Calculated properties

DFT-r2SCAN run on rhombohedral AuPdSr₆ (R-3) finished: log-log slope of magnetic moment versus volume = -0.60, bulk modulus = 18.0 GPa
B3LYP run on scheelite-type BaWO4 (I41/a) finished: mean atomic volume = 18 Å³/atom
DFT-r2SCAN run on gallium monoarsenide, (Liᵢ + Si_As) complex finished: Eb (Si_As′ + Liᵢ• -> (Si_As-Liᵢ)×, positive means attraction) = 0.38 eV
PET-MAD-S 1.6 (machine-learned potential) run on NbW5Mo (Fmm2) finished: bulk modulus K = 208 GPa
DFT (LDA) run on tetragonal Ag₂Ca₂F₂SeTe (P4mm) finished: theoretical lowest direct bandgap = 0.968 eV
r²SCAN+rVV10 run on monoclinic cupric selenite (C2/m) finished: hole mass 4° off the a-axis = 2.7 m_e, hole effective mass along b = 24 m_e, hole mass 4° off the ab-plane normal = 25 m_e
SOGGA run on rhombohedral CaHSbZn (R-3m), Te_Sb defect, 1 in 8 finished: substitution energy E_sub = 0.0 eV
r²SCAN shifted to the HSE06 gap run on monoclinic AcN₆W₂Y (C2/c) finished: refractive index extrapolated to infinite wavelength = 2.53, ion-clamped dielectric constant = 6.38, n at 589 nm = 2.67, long-wavelength Δn = 0.141, birefringence Δn at 589 nm = 0.159, Abbe number = 14
DFT-r2SCAN run on monoclinic BHO₄Zn₂ (P2₁) finished: distance to the convex hull = 9 meV/atom, cohesive energy = 4.69 eV/atom, volumetric mass density = 3.65 g cm⁻³
r²SCAN with spin–orbit coupling run on tetragonal Ba₅OSb₂Se (P4/mmm), holes in the valence band (remark: The undoped crystal's own electrons and holes change the coefficient by 10 μV/K or more up to 10¹⁸ per cm³ at 900 K, and the second set's often at heavier doping and lower temperature too. Those values hang on the gap, and on giving electrons and holes the same relaxation time. r2SCAN usually makes a gap too narrow) finished: peak thermoelectric power factor per relaxation time at 300 K = 3.6 ×10¹⁰ W/(m K² s), peak thermoelectric power factor per relaxation time at 600 K = 7.2 ×10¹⁰ W/(m K² s), peak thermoelectric power factor per relaxation time at 900 K = 13 ×10¹⁰ W/(m K² s)
DFT-r2SCAN run on Ba2Mg3InGe4 (P-4m2) finished: unsigned quadrupole coupling constant (QCC) of In = 20.8 MHz, highest In NQR frequency = 3.46 MHz
r²SCAN+U run on trigonal Ba₃Cr₂NbO₉ (P-3m1) finished: theoretical VBM–CBM gap = 0.0 eV
DFT-HSE06 run on tetragonal Hf₂Ni₄Sb₄Zr (I-42m) finished: theoretical VBM–CBM gap = 0.9 eV
DFT (LDA) run on monoclinic BaBrN₃ (P2₁/m) (remark: doubtful: it includes the strain energy of another functional's geometry) finished: formation energy = -1.1 eV/atom
diffusion Monte Carlo on cohesion (with LDA's fixed nodes, against r²SCAN+rVV10) run on tetragonal Mg₄Se₃Te (I-42m) finished: ΔE_coh (DMC − DFT) = -0.12 eV/atom
PET-OMat-S (machine-learned potential) run on In2AlGaN2Sb2 (Pm) finished: lowest zone-center optical phonon frequency (negative if imaginary) = 36.70 cm⁻¹